First-principles data

## wurtzite aluminium arsenide [P63mc, no. 186]
AFQMC results
cohesive energy: 3.900 eV/atom
experiment: AlAs (F-43m): cohesive energy = 178 kcal/mol, or 3.86 eV per atom (four-coordinate structure)

## NaNpS2 [R-3m]
DFT (r2SCAN) results
cohesive energy: 4.76 eV/atom
density: 5.57 g/cm³